Calculations on hexagonal PuMnGe (P6₃/mmc, No. 194) with r2SCAN yield an abs. cross section per particle volume (small sphere in water, 400–700 nm) of 13 μm²/μm³ and an abs. cross section per particle volume (small sphere in water, 700–1350 nm) of 3.9 μm²/μm³.